NaCl-type HfC was studied in MS2, where its volume of the unit cell (8 atoms) equals 98.10 Å³. Within DFT-PBEsol, TiNbAlC (space group P-6m2) is found to have a cell volume of 111.2 Å³ and a number of atoms in the cell of 8. Na₂Ge₂BiSbTe₆ (space group Cm) was studied in DFT-PBEsol, where its unit cell volume equals 707.4 Å³ and its number of atoms in the cell equals 24. Fe₃AlSi₂ (iron aluminum silicide) (space group P4/mmm) was studied in HISS, where its volume of the unit cell equals 60.88 Å³ and its number of formula units Z equals 1. defect chalcopyrite ZnGa₂S₄ (space group I-4) was studied in DFT-r2SCAN, where its unit cell volume (14 atoms) equals 293.3 Å³. intermetallic Nb₂Au (space group C2/m) was studied in DFT-HSE06, where its unit cell volume equals 212.7 Å³ and its number of atoms in the cell equals 12. Within DFT-PBEsol, intermetallic SrAu₂ZnGa (space group F222) is found to have a unit cell volume (Z = 4) of 421.4 Å³. Within MACE-MPA-0 (machine-learned potential), MnFePdNiPt₄ (space group Amm2) is found to have a cell volume V of 232.6 Å³, a number of formula units Z of 2 and a volume per atom of 14.54 Å³. Within SevenNet-l3i5 (machine-learned potential), Al₂TeSSe (space group Cc) is found to have a unit cell volume (Z = 4) of 590.6 Å³ and a volume per atom of 29.53 Å³. TlSnSe₃ (thallium tin selenide) (space group P-1) was studied in r2SCAN+rVV10, where its cell volume equals 291.9 Å³, its number of atoms in the cell equals 10 and its volume per atom equals 29.19 Å³. Within r2SCAN+U, Ti₃F₁₁ (titanium fluoride) (space group C2) is found to have a volume of the conventional unit cell (Z = 2) of 511.0 Å³. Within DFT-PBE, cubic CsSnI₃ is found to have a cell volume (5 atoms) of 250.5 Å³. Within r2SCAN+rVV10, BiInSe₂ (bismuth indium selenide) (space group R-3m) is found to have a unit cell volume (hexagonal axes, 24 atoms) of 683.0 Å³. Within PBE+SOC, Sn3SiGe4 (space group P3m1) is found to have a unit cell volume of 224.1 Å³ and a number of formula units Z of 1. Within SevenNet-0 (machine-learned potential), intermetallic Cr₃Cu (space group Cmmm) is found to have a unit cell volume of 92.84 Å³ and a number of atoms in the cell of 8. ZrRu3Si2 (space group P6/mmm) was studied in AM05, where its unit cell volume (6 atoms) equals 89.93 Å³ and its volume per atom equals 14.99 Å³.